compound, space group, case, method, result
K2CuNbS4, #70, -, r2SCAN+rVV10, dE_g/dP -8.0 meV/GPa; calculated bandgap volume deformation potential α_V 0.18 eV; calculated dE_g^dir/d ln V -0.11 eV; bulk modulus −V(∂P/∂V) 22.8 GPa
BaAgAs, P63/mmc, "interstitial Ba, in the growth that favours it most", r2SCAN+rVV10 with HSE06 band edges, ΔE_f(q = +2) with the Fermi energy at the VBM 3.77 eV; ΔE_f(q = +1) with the Fermi energy at the VBM 4.21 eV; ΔE_f(q = 0) with the Fermi energy at the VBM 4.88 eV
"junction between Al0.25Ga0.75As0.9375P0.0625 and GaAs, (001) orientation, at the in-plane lattice constant of GaAs", -, -, HSE06 with spin–orbit coupling, E_c(GaAs) - E_c(Al0.25Ga0.75As0.9375P0.0625) -0.199 eV; E_v(Al0.25Ga0.75As0.9375P0.0625) - E_v(GaAs) -0.168 eV; calculated band gap E_g of Al0.25Ga0.75As0.9375P0.0625 1.672 eV; calculated band gap E_g of GaAs 1.304 eV
Ta11Ru4, #136, -, DFT-r2SCAN, crystallographic density D_x 15.71 g/cm3; energy relative to the most stable decomposition products 29 meV per atom; atomization energy per atom 7.76 eV atom⁻¹; density of states at the Fermi energy 0.56 per eV per atom
LaWN3, R3c, -, DFT-HSE06, magnetization M 0.0 μB per atom
W2SbAs3O12, #6, -, DFT-r2SCAN, shear modulus G 42 GPa; Young's modulus E 103 GPa
RbAg(HF2)2, I222, -, DFT-r2SCAN, distance to the convex hull 36 meV per atom; atomization energy per atom 3.38 eV atom⁻¹; crystallographic density D_x 4.02 g/cm3
CaScCH, P63mc, -, DFT-r2SCAN, formation energy -0.5 eV atom⁻¹